Simulation summary

Within PBEsol+DMFT, In2CoNiSb2 (indium cobalt nickel antimonide) (#160) is found to have a Sommerfeld parameter γ of 5.838 mJ/(mol K²).

Within r2SCAN, intermetallic In3Ga5 (#123) is found to have an energy above the convex hull of 107 meV atom⁻¹, an E_coh of 2.57 eV per atom, a DOS at the Fermi level of 0.42 per eV per atom, a bare linear specific-heat coefficient γ_b of 8.00 mJ/(mol K²) and a crystal density of 6.82 g/cm³.